Computed values

- KH<sub>4</sub>F<sub>5</sub> (I4<sub>1</sub>/a, #88): DFT-r2SCAN Fröhlich α (electrons) 5.36, binding energy of the electron polaron 265 meV, polaronic electron mass 3.0 m_0, Fröhlich coupling constant α for holes 26.2, average energy of the polar longitudinal-optic modes 46 meV
- CoGeON (P4/mmm, #123): DFT-r2SCAN mean Bader charge on cobalt atoms 1.12 e, mean Bader charge on germanium atoms 1.71 e, mean Bader charge on oxygen atoms -1.31 e, mean Bader charge on nitrogen atoms -1.52 e
- ML ZrSe<sub>3</sub>/ZrSiSe: r2SCAN+rVV10 ideal work of separation (unrelaxed) 0.341 J/m², interlayer distance 3.15 Å, work function Φ of the contact 4.95 eV, vacuum level shift on adding the 2D layer -0.00847 eV
- SiIBr<sub>2</sub> (C2/m, #12), in the GeIBr<sub>2</sub> lattice: r2SCAN+D3(BJ) CBM effective mass 1.22 m_0